Ag3Ni3Al (R3m) by GGA-PBEsol -> volume of the unit cell (hexagonal axes) 285.9 Å³, number of formula units Z 3
monoclinic Li2CrCl4 (C2/m) by r2SCAN+U -> unit cell volume (Z = 2) 277.5 Å³
CaNiSn (P4/nmm) by GGA-PBEsol -> unit-cell volume (6 atoms) 130.8 Å³
tetragonal SrIn2Se4 (I422) by BEEF-vdW -> volume of the unit cell 435.2 Å³, number of atoms in the cell 14